Computed values

crystal & space group & functional & result \\
\hline
NbTe4Zr2 & C2/m & r2SCAN+rVV10 & absolute local spin moment on Nb including SOC 1.26 μB \\
CaMgMo2N4 & P21/m & r2SCAN meta-GGA & density 6.05 g/cm³; energy relative to the most stable decomposition products 195 meV per atom; cohesive energy 5.16 eV/atom; density of states at the Fermi level 0.21 per eV per atom \\
K4LiN3Sn2 & C2/c & r2SCAN meta-GGA & density 2.49 g/cm³; energy relative to the most stable decomposition products 46 meV per atom; cohesive energy 2.83 eV/atom \\
Cl2F2NiTl2 & C2/m & HSE06 hybrid DFT & calculated direct band gap 4.13 eV; calculated band gap in the presence of spin-orbit coupling 4.03 eV \\